Calculated properties

Within r²SCAN, Li3NbO4 (Pmn21) is found to have an entropy of lattice vibrations at 50 K of 6.4 J/(mol K), an entropy of lattice vibrations at 100 K of 26.4 J/(mol K), an entropy of lattice vibrations at 200 K of 78.4 J/(mol K), an entropy of lattice vibrations at 298 K of 129.6 J/(mol K), an entropy of lattice vibrations at 600 K of 244.8 J/(mol K) and an entropy of lattice vibrations at 1000 K of 340.8 J/(mol K).

Within r²SCAN, Cu4La3O2P4 (I4/mmm) is found to have an entropy of lattice vibrations at 50 K of 44 J/(mol K), an entropy of lattice vibrations at 100 K of 136 J/(mol K), an entropy of lattice vibrations at 200 K of 294 J/(mol K), an entropy of lattice vibrations at 298 K of 406 J/(mol K), an entropy of lattice vibrations at 600 K of 621 J/(mol K) and an entropy of lattice vibrations at 1000 K of 784 J/(mol K).

Within r²SCAN, InO4Ru (P21/c) is found to have an entropy of lattice vibrations at 50 K of 6.6 J/(mol K), an entropy of lattice vibrations at 100 K of 25.8 J/(mol K), an entropy of lattice vibrations at 200 K of 71.4 J/(mol K), an entropy of lattice vibrations at 298 K of 112.2 J/(mol K), an entropy of lattice vibrations at 600 K of 201.6 J/(mol K) and an entropy of lattice vibrations at 1000 K of 274.2 J/(mol K).

Within r²SCAN, Ba6N6ORu2 (R-3) is found to have an entropy of lattice vibrations at 50 K of 74 J/(mol K), an entropy of lattice vibrations at 100 K of 194 J/(mol K), an entropy of lattice vibrations at 200 K of 378 J/(mol K), an entropy of lattice vibrations at 298 K of 504 J/(mol K), an entropy of lattice vibrations at 600 K of 748 J/(mol K) and an entropy of lattice vibrations at 1000 K of 934 J/(mol K).

CuEuP (P63/mmc) was studied in r²SCAN, where its entropy of lattice vibrations at 50 K equals 11.4 J/(mol K), its entropy of lattice vibrations at 100 K equals 36.6 J/(mol K), its entropy of lattice vibrations at 200 K equals 76.8 J/(mol K), its entropy of lattice vibrations at 298 K equals 104.1 J/(mol K), its entropy of lattice vibrations at 600 K equals 154.5 J/(mol K) and its entropy of lattice vibrations at 1000 K equals 192.3 J/(mol K).

Within r²SCAN, AgBaC2O6 (C2/c) is found to have an entropy of lattice vibrations at 50 K of 28 J/(mol K), an entropy of lattice vibrations at 100 K of 77 J/(mol K), an entropy of lattice vibrations at 200 K of 160 J/(mol K), an entropy of lattice vibrations at 298 K of 221 J/(mol K), an entropy of lattice vibrations at 600 K of 352 J/(mol K) and an entropy of lattice vibrations at 1000 K of 466 J/(mol K).

Within r²SCAN, Ca2OTe (P4/nmm) is found to have an entropy of lattice vibrations at 50 K of 13.6 J/(mol K), an entropy of lattice vibrations at 100 K of 41.2 J/(mol K), an entropy of lattice vibrations at 200 K of 88.8 J/(mol K), an entropy of lattice vibrations at 298 K of 123.2 J/(mol K), an entropy of lattice vibrations at 600 K of 189.2 J/(mol K) and an entropy of lattice vibrations at 1000 K of 239.6 J/(mol K).

AlCrO8Pt2 (Immm) was studied in r²SCAN, where its entropy of lattice vibrations at 50 K equals 6 J/(mol K), its entropy of lattice vibrations at 100 K equals 30 J/(mol K), its entropy of lattice vibrations at 200 K equals 101 J/(mol K), its entropy of lattice vibrations at 298 K equals 172 J/(mol K), its entropy of lattice vibrations at 600 K equals 342 J/(mol K) and its entropy of lattice vibrations at 1000 K equals 485 J/(mol K).

Within r²SCAN, CN (Pnnm) is found to have an entropy of lattice vibrations at 50 K of 0.0 J/(mol K), an entropy of lattice vibrations at 100 K of 0.4 J/(mol K), an entropy of lattice vibrations at 200 K of 3.0 J/(mol K), an entropy of lattice vibrations at 298 K of 7.6 J/(mol K), an entropy of lattice vibrations at 600 K of 25.2 J/(mol K) and an entropy of lattice vibrations at 1000 K of 45.2 J/(mol K).

Within r²SCAN, AlO(OH) (Pmn21) is found to have an entropy of lattice vibrations at 50 K of 0.4 J/(mol K), an entropy of lattice vibrations at 100 K of 2.8 J/(mol K), an entropy of lattice vibrations at 200 K of 16.8 J/(mol K), an entropy of lattice vibrations at 298 K of 33.6 J/(mol K), an entropy of lattice vibrations at 600 K of 78.4 J/(mol K) and an entropy of lattice vibrations at 1000 K of 120.0 J/(mol K). As measured, AlO(OH) (diaspore, Pnma) has a standard entropy of 35.33 J/(mol K) (298 K, low-temperature heat capacity).

Al3B2Ru4 (P4/mmm) was studied in r²SCAN, where its entropy of lattice vibrations at 50 K equals 7.2 J/(mol K), its entropy of lattice vibrations at 100 K equals 37.8 J/(mol K), its entropy of lattice vibrations at 200 K equals 117.9 J/(mol K), its entropy of lattice vibrations at 298 K equals 185.4 J/(mol K), its entropy of lattice vibrations at 600 K equals 326.7 J/(mol K) and its entropy of lattice vibrations at 1000 K equals 437.4 J/(mol K).

Ca(H2PO4)2·H2O (P-1) was studied in r²SCAN+rVV10, where its entropy of lattice vibrations at 50 K equals 20 J/(mol K), its entropy of lattice vibrations at 100 K equals 67 J/(mol K), its entropy of lattice vibrations at 200 K equals 160 J/(mol K), its entropy of lattice vibrations at 298 K equals 241 J/(mol K), its entropy of lattice vibrations at 600 K equals 437 J/(mol K) and its entropy of lattice vibrations at 1000 K equals 619 J/(mol K). In the lab, Ca(H2PO4)2·H2O (P-1) shows a standard entropy of 62.1 cal/(mol K) for Ca(H2PO4)2(H2O) (298.16 K, low-temperature calorimetry).

AsNaZn (P4/nmm) was studied in r²SCAN, where its entropy of lattice vibrations at 50 K equals 12.0 J/(mol K), its entropy of lattice vibrations at 100 K equals 39.6 J/(mol K), its entropy of lattice vibrations at 200 K equals 82.8 J/(mol K), its entropy of lattice vibrations at 298 K equals 110.7 J/(mol K), its entropy of lattice vibrations at 600 K equals 162.0 J/(mol K) and its entropy of lattice vibrations at 1000 K equals 199.8 J/(mol K).

Within r²SCAN+rVV10, Ag2Ga2STe3 (C2) is found to have an entropy of lattice vibrations at 50 K of 68.0 J/(mol K), an entropy of lattice vibrations at 100 K of 149.6 J/(mol K), an entropy of lattice vibrations at 200 K of 263.2 J/(mol K), an entropy of lattice vibrations at 298 K of 337.6 J/(mol K), an entropy of lattice vibrations at 600 K of 473.6 J/(mol K) and an entropy of lattice vibrations at 1000 K of 575.2 J/(mol K).

Within r²SCAN, O4PbSe (P21/c) is found to have an entropy of lattice vibrations at 50 K of 25.2 J/(mol K), an entropy of lattice vibrations at 100 K of 61.8 J/(mol K), an entropy of lattice vibrations at 200 K of 118.8 J/(mol K), an entropy of lattice vibrations at 298 K of 160.8 J/(mol K), an entropy of lattice vibrations at 600 K of 249.6 J/(mol K) and an entropy of lattice vibrations at 1000 K of 322.2 J/(mol K). In experiments on O4PbSe (P21/c), the standard entropy is 167.8 J/(mol K) (298 K).

Within r²SCAN, BeF4Na2 (P21/c) is found to have an entropy of lattice vibrations at 50 K of 11.2 J/(mol K), an entropy of lattice vibrations at 100 K of 44.1 J/(mol K), an entropy of lattice vibrations at 200 K of 109.2 J/(mol K), an entropy of lattice vibrations at 298 K of 161.0 J/(mol K), an entropy of lattice vibrations at 600 K of 267.4 J/(mol K) and an entropy of lattice vibrations at 1000 K of 352.1 J/(mol K).